Calculated properties

- ScIn3N4 (space group Cm): DFT-LDA volume of the unit cell (16 atoms) 236.5 Å³
- YNbO4 (space group P2/c): SevenNet-l3i5 (machine-learned potential) cell volume (Z = 2) 152.1 Å³
- B2 HfRu (space group Pm3̄m, No. 221): DFT (PBE) cell volume (2 atoms) 34.14 Å³, volume per atom 17.07 Å³
- B₈P₃As₄Sb (space group Pm, No. 6): GFN1-xTB (tight binding) unit cell volume 208.6 Å³, number of formula units Z 1
- B2 TiRu (space group Pm-3m): optB86b-vdW cell volume V 28.67 Å³, number of formula units Z 1, volume per atom 14.34 Å³
- LaCu₅ (space group F4̄3m, No. 216): vdW-DF-C09 cell volume V 348.8 Å³, number of atoms in the cell 24, volume per atom 14.53 Å³
- Cu₂MnAlSe₄ (space group I4̄2m, No. 121): r2SCAN meta-GGA cell volume (16 atoms) 352.5 Å³
- FeCo₉ (space group Amm2, No. 38): DFT (PBE) unit cell volume (Z = 2) 219.1 Å³
- Y₂Sc₃ (space group I4/mmm, No. 139): r2SCAN meta-GGA volume of the conventional unit cell 287.0 Å³, number of atoms in the cell 10
- TiSiO4 (space group F-43m): DFT (PBEsol) unit cell volume (24 atoms) 493.7 Å³
- stibnite Sb2S3 (space group Pnma): r2SCAN+D4 cell volume V (Z = 4) 498.6 Å³, volume per atom 24.93 Å³
- Zr₂NTe (space group P4/mmm, No. 123): optB86b-vdW cell volume (4 atoms) 76.93 Å³
- La₂PBr₂ (space group P3̄m1, No. 164): r2SCAN+D3(BJ) unit cell volume 157.1 Å³, number of formula units Z 1, volume per atom 31.41 Å³
- Mg₂Zn₄SeTe₅ (space group P3m1, No. 156): vdW-DF-C09 unit-cell volume (12 atoms) 353.5 Å³
- Sr₂PdO₃ (space group Immm, No. 71): r2SCAN meta-GGA unit cell volume (Z = 2) 181.8 Å³
- In₅P₃As₂ (space group R3m, No. 160): DFT (PBE) volume of the unit cell (hexagonal axes) 830.5 Å³, number of formula units Z 3
- CSi₇ (space group Pm, No. 6): Tersoff (force field) cell volume V 135.6 Å³, number of atoms in the cell 8
- MgCd₂Mn₃Te₆ (space group P4/mmm, No. 123): DFT (PBEsol) volume of the unit cell (Z = 1) 296.9 Å³
- Li₂SiS₃ (space group Cmc2₁, No. 36): DFT (PBEsol) unit-cell volume (Z = 4) 461.8 Å³
- Co₂Ni₂Cu₃ (space group C2/m, No. 12): PET-OMat-S (machine-learned potential) volume of the unit cell 157.0 Å³, number of atoms in the cell 14, volume per atom 11.22 Å³
- Eu2C6SF (space group P3m1): r2SCAN meta-GGA conventional cell volume 135.4 Å³, number of formula units Z 1, volume per atom 13.54 Å³
- BiInO₃ (space group R3c, No. 161): r2SCAN meta-GGA unit cell volume (hexagonal axes, Z = 6) 435.3 Å³, volume per atom 14.51 Å³
- CaPtF₆ (space group R3̄, No. 148): r2SCAN+rVV10 unit cell volume (hexagonal axes) 334.1 Å³, number of formula units Z 3
- WMoO₄ (space group P2/c, No. 13): MACE-MPA-0 (machine-learned potential) (remark: doubtful: it relaxed to a cell whose proportions differ from the given one's by over 8%) cell volume V 149.3 Å³, number of formula units Z 2, volume per atom 12.44 Å³
- Au₄Sn₂Bi₃ (space group C2/m, No. 12): PET-OMAD-S (machine-learned potential) (remark: doubtful: it relaxed to a cell whose proportions differ from the given one's by over 8%) conventional cell volume 435.5 Å³, number of formula units Z 2
- In2GaN3 (space group P3m1): PET-OMat-S (machine-learned potential) unit cell volume 87.89 Å³, number of formula units Z 1
- WCu₃ (space group P6₃/mmc, No. 194): MACE-MPA-0 (machine-learned potential) unit cell volume 103.4 Å³, number of formula units Z 2, volume per atom 12.93 Å³
- Mg₃TiRh₄ (space group R3̄m, No. 166): DFT (PBEsol) cell volume V (hexagonal axes) 346.9 Å³, number of atoms in the cell 24
- V2GaC (space group R3m): vdW-DF2 unit cell volume (hexagonal axes, Z = 3) 152.5 Å³
- Zr₃Ti₃CoS₂ (space group P6̄2m, No. 189): DFT (PBEsol) unit cell volume (Z = 1) 141.3 Å³, volume per atom 15.70 Å³
- TaPtSi (space group F4̄3m, No. 216): MACE-MPA-0 (machine-learned potential) unit cell volume 211.5 Å³, number of formula units Z 4
- YScO₂(O₂) (space group Cm, No. 8): r2SCAN meta-GGA unit-cell volume 140.6 Å³, number of formula units Z 2, volume per atom 11.72 Å³